hybrid DFT (HSE06) gives Tb(Zn) in As3SbSi2Zn2 (C2) (remark: 4f levels left out) a donor level (+/0) above E_v of 1.27 eV, a donor level (+/0) below E_c of 0.11 eV, an acceptor level (0/-) above E_v of 1.35 eV and an acceptor level (0/-) below E_c of 0.03 eV.
r2SCAN with HSE06 band edges predicts that H(i) in O9Pb3Ti2Zr (Pmm2) has a transition level (+/-) above E_v of 2.72 eV and a transition level (+/-) below E_c of 0.66 eV.
PBE0 gives an O(i)-Si(Y) pair in cubic O3Y2 (remark: the host may rearrange around Si_Y–O_i(+3)) a transition level (3+/+) above E_v of 1.20 eV.
DD-RSH-CAM predicts that Er(Au) in AuK5P2 (P63/mmc) (remark: 4f levels left out) has a double donor level (2+/+) above E_v of 0.05 eV, a double donor level (2+/+) below E_c of 1.65 eV, a donor level (+/0) above E_v of 0.94 eV and a donor level (+/0) below E_c of 0.76 eV.
r2SCAN with HSE06 band edges predicts that Cl(O) in At4GeO12 (P-1) (2i site at (0.16, 0.24, 0.88)) has a transition level (+/-) above E_v of 2.22 eV and a transition level (+/-) below E_c of 1.08 eV.
r2SCAN with HSE06 band edges gives Ti(i) in N2OSi2 (Cmc21) a triple donor level (3+/2+) above E_v of 0.94 eV, a triple donor level (3+/2+) below E_c of 5.67 eV, an acceptor level (0/-) above E_v of 5.09 eV and an acceptor level (0/-) below E_c of 1.52 eV.
DD-RSH-CAM gives Al(Zn) in BeS5Zn4 (I-4m2) (4e (0, 0, 0.2)) a transition level (+/-) above E_v of 4.23 eV and a transition level (+/-) below E_c of 0.24 eV.
hybrid DFT (HSE06) gives a H(i)-C(Ge) pair in alpha-Ge an acceptor level (0/-) above E_v of 0.47 eV and an acceptor level (0/-) below E_c of 0.28 eV.
hybrid DFT (HSE06) gives Vac(O) in rutile GeO2 a transition level (2+/0) above E_v of 2.63 eV and a transition level (2+/0) below E_c of 1.11 eV.
DD-RSH-CAM predicts that La(Al) in Al2La4O9 (P21/c) (4e (0.15, 0.19, 0.62)) has a triple acceptor level (2-/3-) above E_v of 6.55 eV, a triple acceptor level (2-/3-) below E_c of 0.66 eV, a transition level (3-/4-) above E_v of 7.09 eV and a transition level (3-/4-) below E_c of 0.11 eV.
DD-RSH-CAM gives Te(Hg) in Cd2HgTe3 (Cmc21) a double donor level (2+/+) above E_v of 0.18 eV, a double donor level (2+/+) below E_c of 1.22 eV, a donor level (+/0) above E_v of 0.40 eV, a donor level (+/0) below E_c of 1.00 eV, a transition level (0/2-) above E_v of 1.29 eV and a transition level (0/2-) below E_c of 0.11 eV.
r2SCAN with HSE06 band edges gives As vacancy in Ga8As7P (F-43m) (site 4a at 0 0 0) (remark: further charges may be stable) a donor level (+/0) above E_v of 1.48 eV and a donor level (+/0) below E_c of 0.01 eV.
hybrid DFT (HSE06) predicts that interstitial As in HfSiO4 (I41/amd) has an acceptor level (0/-) above E_v of 4.23 eV, an acceptor level (0/-) below E_c of 3.00 eV, a transition level (-/3-) above E_v of 5.02 eV and a transition level (-/3-) below E_c of 2.21 eV.
r2SCAN with HSE06 band edges predicts that Vac(As) in As4CdMgSi2 (I-4) has an acceptor level (0/-) above E_v of 0.80 eV, an acceptor level (0/-) below E_c of 1.08 eV, a double acceptor level (-/2-) above E_v of 1.86 eV and a double acceptor level (-/2-) below E_c of 0.02 eV.
hybrid DFT (HSE06) gives Si(B) in BFN2Sr2 (Pnma) a donor level (+/0) above E_v of 1.24 eV, a donor level (+/0) below E_c of 2.50 eV, an acceptor level (0/-) above E_v of 1.95 eV and an acceptor level (0/-) below E_c of 1.79 eV.
DD-RSH-CAM predicts that Li(Ca) in dolomite-type B2CaO6Sn (remark: further charges may be stable) has an acceptor level (0/-) above E_v of 2.53 eV and an acceptor level (0/-) below E_c of 5.46 eV.